LaZnO2 in P-1
functional: r²SCAN
volume of the conventional unit cell: 143.9 Å³
number of atoms in the cell: 8

orthorhombic GaCdCuS$_3$ in C222$_1$
functional: r²SCAN
volume of the unit cell (24 atoms): 495.8 Å³

AgYTe2 in P-421m
functional: r²SCAN
unit cell volume: 239.4 Å³
number of atoms in the cell: 8

tetragonal BiLi$_7$S$_2$ in I4$_1$md
functional: r²SCAN+rVV10
unit-cell volume (Z = 4): 670.0 Å³

Ga2AlN3 in Imm2
functional: r²SCANh
conventional cell volume: 131.6 Å³
number of formula units Z: 2

monoclinic RhMgLiCl$_6$ in P2/m
functional: r²SCAN
conventional cell volume: 400.9 Å³
number of atoms in the cell: 18

Ga5InAs6 in P3m1
functional: PET-OMat-S (machine-learned potential)
unit cell volume (12 atoms): 297.5 Å³

cubic BeMgRb$_2$F$_6$ in Fm$\bar{3}$m
functional: r²SCAN
unit cell volume (Z = 4): 482.4 Å³